Simulation summary

crystal & symmetry & functional & result \\
\hline
orthorhombic FeHfF6 & Immm & r2SCAN+U & computed least direct gap 3.34 eV; computed band gap with spin-orbit coupling 3.30 eV \\
monoclinic BaBiO3 & C2/m & DFT (r2SCAN) & computed least direct gap 1.27 eV \\
monoclinic AgPdF3 & P21/m & hybrid DFT (HSE06) & computed least direct gap 2.38 eV; computed band gap with spin-orbit coupling 2.21 eV \\
cubic Cu2BeO4 & Fd-3m & hybrid DFT (HSE06) & computed least direct gap 2.15 eV \\